{"compound": "α-germanium(II) selenide", "system": "freestanding sheet, 2 monolayers", "method": "DFT (LDA)", "cleavage energy Ecl [J/m^2]": 0.47}
{"compound": "CrMo3", "space_group": "Fm-3m, #225", "method": "DFT-PBEsol", "atomic volume [Å³/atom]": 14.4}